Simulation summary

Sr2Hf3O8 (C2/m), O monovacancy (VO), site 4i at 0.4 0 0.54 / r2SCAN with HSE06 band edges (remark: further charges may be stable) / (2+/+) defect level above the top of the valence band 3.31 eV / (2+/+) defect level below the bottom of the conduction band 2.64 eV / (+/0) defect level above the top of the valence band 4.29 eV / (+/0) defect level below the bottom of the conduction band 1.66 eV
BiMgVO5 (P21/c), Cr substituting for Mg (Cr_Mg) / r2SCAN with HSE06 band edges (remark: further charges may be stable) / (3+/2+) defect level above the top of the valence band 0.39 eV / (3+/2+) defect level below the bottom of the conduction band 4.01 eV / (2+/+) defect level above the top of the valence band 0.98 eV / (2+/+) defect level below the bottom of the conduction band 3.41 eV / (+/0) defect level above the top of the valence band 3.58 eV
Cu2MgSiSeS3 (Cm), Si monovacancy (VSi) / r2SCAN with HSE06 band edges (remark: further charges may be stable) / (3−/4−) defect level above the top of the valence band 2.57 eV / (3−/4−) defect level below the bottom of the conduction band 0.11 eV
Li2HfF6 (P-31m), S substituting for F (SF) / DD-RSH-CAM (remark: further charges may be stable) / (0/−) defect level above the top of the valence band 8.05 eV / (0/−) defect level below the bottom of the conduction band 6.07 eV
Au2O3 (Fdd2), O interstitial (O_i) / HSE06 / (+/0) defect level above the top of the valence band 0.08 eV / (+/0) defect level below the bottom of the conduction band 2.43 eV
BaB2Se6 (Cmce), Se monovacancy (VSe), site 16g at 0.21 0.19 0.59 / DD-RSH-CAM / (2+/+) defect level above the top of the valence band 0.37 eV / (2+/+) defect level below the bottom of the conduction band 2.84 eV / (+/0) defect level above the top of the valence band 0.59 eV / (+/0) defect level below the bottom of the conduction band 2.63 eV
pyrite-type MgTe2, N substituting for Te (NTe) / r2SCAN+rVV10 with HSE06 band edges / (0/−) defect level above the top of the valence band 0.05 eV / (0/−) defect level below the bottom of the conduction band 1.77 eV
BaYAgSe3 (Cmcm), Ba-on-Y antisite (BaY) / HSE06 / (0/−) defect level above the top of the valence band 0.03 eV / (0/−) defect level below the bottom of the conduction band 2.04 eV